[DFT-PBEsol] CaRhAs (#131): unit cell volume = 143.8 Å³, number of atoms in the cell = 6, volume per atom = 23.97 Å³
[r2SCAN+rVV10] La4CuP4O (#166): unit cell volume (hexagonal axes) = 647.4 Å³, number of formula units Z = 3
[DFT-HSE06] RhNiHg2 (#123): unit cell volume = 63.92 Å³, number of formula units Z = 1
[SevenNet-0+D3(BJ) (machine-learned potential)] xenon (Xe) (#229): unit cell volume = 128.9 Å³, number of atoms in the cell = 2